DFT results

1. LaRu2Si2 (I4/mmm): r2SCAN resistivity temperature coefficient α at 300 K 0.38 % per K, volume resistivity at 77 K 2.4 micro-ohm cm, resistivity of a 8 nm nanowire along the most favorable of the three axes at 300 K 21 micro-ohm cm, 300 K current-weighted mean free path of conduction electrons 10 nm, Drude relaxation time at 300 K 17 fs, electronic thermal conductivity from the Wiedemann–Franz law at 300 K 44 W/m·K
2. CuCo3P4O16 (No. 6): r²SCAN+U formation energy -1.82 eV atom⁻¹
3. Sn2Sr3As4 (No. 14), tin-119 Mössbauer spectra: r²SCAN+rVV10 average isomer shift relative to CaSnO3 or SnO2 1.86 mm/s
4. Sr3Si2P4 (No. 15): r²SCAN+rVV10 shifted to the HSE06 gap calculated absorption edge offset above Eg 0.44 eV, direct absorption onset at α = 10 μm⁻¹ 2.47 eV, α at 589 nm (direct transitions only) 4.0 per μm, theoretical maximum power conversion efficiency of a 0.5 μm thick solar cell from direct absorption 17.0 %